Simulation summary

2D heterostructure LaOI/GeI2; r²SCAN+rVV10 with HSE06 band edges (remark: this method failed a lab check: barrier for holes); VBO (GeI2 − LaOI): 0.735 eV
2D heterostructure WS2/CdPSe3; r²SCAN+rVV10 with HSE06 band edges (remark: this method failed a lab check: barrier for holes); VBO (CdPSe3 − WS2): -0.384 eV
TiNBr on MoS2; r²SCAN+rVV10 with HSE06 band edges (remark: this method failed a lab check: barrier for holes); VBO (MoS2 − TiNBr): 0.729 eV
2D heterostructure MoS2/WS2; r²SCAN+rVV10 with HSE06 band edges (remark: this method failed a lab check: barrier for holes); VBO (WS2 − MoS2): 0.386 eV